Zr16N17 (P-3m1, trigonal) by DFT (r2SCAN) → unit-cell volume (33 atoms) 411.5 Å³, volume per atom 12.47 Å³
In4Ga2PAs5 (P3m1, trigonal) by DFT-PBEsol → unit-cell volume 311.0 Å³, number of atoms in the cell 12